According to SG4, Ti3B4 in Immm, orthorhombic has a unit cell volume of 133.2 Å³ and a number of atoms in the cell of 14.

According to r2SCAN+rVV10, CaGaBr in P-3m1, trigonal has a unit cell volume of 164.6 Å³ and a number of atoms in the cell of 6.

At the GGA-PBEsol level, Cu3Ga2 in C2/m shows a unit cell volume (Z = 2) of 126.9 Å³.

At the r²SCAN level, CaYPt2 in Cmcm shows a unit cell volume (Z = 4) of 362.2 Å³ and a volume per atom of 22.64 Å³.

At the DFT-LDA level, CuIn3P2Te2 in P-4m2, tetragonal shows a unit cell volume (8 atoms) of 215.7 Å³.

According to GGA-PBE, InGaAs2 in P3m1, trigonal has a unit cell volume of 107.7 Å³ and a number of formula units Z of 1.

At the GGA-PBE level, CsCl-type YCu shows a unit cell volume of 42.20 Å³, a number of formula units Z of 1 and a volume per atom of 21.10 Å³.

According to PET-MAD-S 1.6 (machine-learned potential), L12 TiAl3 in Pm-3m, cubic has a unit cell volume (Z = 1) of 62.05 Å³.

According to HSE, Nb4Pd in C2/m, monoclinic has a unit cell volume of 171.2 Å³ and a number of atoms in the cell of 10.

At the r²SCAN level, Li4O in P4/nmm, tetragonal shows a unit cell volume of 1050 Å³ and a number of atoms in the cell of 80.

At the r²SCAN level, LuYAl2O6 in Fm-3m, cubic shows a unit cell volume of 397.4 Å³, a number of formula units Z of 4 and a volume per atom of 9.934 Å³.

According to r²SCAN, Ni3Cu in Cmmm has a unit cell volume of 85.60 Å³ and a number of atoms in the cell of 8.

At the PET-MAD-S 1.6 (machine-learned potential) level, Ta3MoO6 in R3, rhombohedral shows a unit cell volume (hexagonal axes, 30 atoms) of 339.3 Å³.

According to r²SCAN, RbSb2O3Br in Fmm2, orthorhombic has a unit cell volume of 705.0 Å³ and a number of atoms in the cell of 28.

At the r2SCAN+rVV10 level, Ag3Au5Se4 in P-1, triclinic shows a unit cell volume (12 atoms) of 279.5 Å³.

At the r²SCAN level, coesite (SiO2) in C2/c, monoclinic shows a unit cell volume of 550.1 Å³ and a number of formula units Z of 16.

According to SevenNet-0 (machine-learned potential), Pb5Mg2Se2Te5 in R3m, rhombohedral has a unit cell volume (hexagonal axes, 42 atoms) of 1304 Å³.

According to r2SCAN+rVV10, ottemannite Sn2S3 in Pnma has a unit cell volume (20 atoms) of 475.0 Å³.

According to HSE, KAgF6 in R-3m has a unit cell volume (hexagonal axes, 24 atoms) of 379.5 Å³ and a volume per atom of 15.81 Å³.

According to GGA-PBEsol, Na2AuCoO4 in Pm, monoclinic has a unit cell volume (Z = 1) of 111.7 Å³.

At the SevenNet-l3i5 (machine-learned potential) level, Ge13Si in R3m shows a unit cell volume (hexagonal axes) of 985.4 Å³, a number of atoms in the cell of 42 and a volume per atom of 23.46 Å³.

At the r2SCAN+rVV10 level, Sc7In3 in Immm, orthorhombic shows a unit cell volume (20 atoms) of 458.6 Å³.

At the r²SCAN level, SrCaSnGeSe4 in P2/m, monoclinic shows a unit cell volume of 217.6 Å³ and a number of atoms in the cell of 8.

According to PET-OMat-S (machine-learned potential), Ti2Pt2S7Se in Cm has a unit cell volume of 479.9 Å³ and a number of atoms in the cell of 24.

At the GGA-PBE level, VTa2N3 in P-6m2, hexagonal shows a unit cell volume (Z = 1) of 61.76 Å³.

According to GGA-PBE, Zr2CN in P4/mmm, tetragonal has a unit cell volume (Z = 1) of 50.33 Å³.

According to SevenNet-0 (machine-learned potential), TlHPbF6 in P1, triclinic has a unit cell volume (9 atoms) of 158.5 Å³.

According to DFT-LDA, Sn4C3Ge in P3m1 has a unit cell volume of 143.6 Å³ and a number of atoms in the cell of 8.

According to GGA-PBEsol, In2AlGaS4 in Cm, monoclinic has a unit cell volume of 369.2 Å³ and a number of atoms in the cell of 16.

At the r2SCAN+U level, BaAgPuO5 in C2/c, monoclinic shows a unit cell volume (32 atoms) of 562.2 Å³.

At the r2SCAN+rVV10 level, double perovskite Cs2NaYbCl6 shows a unit cell volume of 1172 Å³ and a number of formula units Z of 4.

According to r²SCAN, Mg5Cu in C2/m, monoclinic has a unit cell volume (12 atoms) of 239.9 Å³.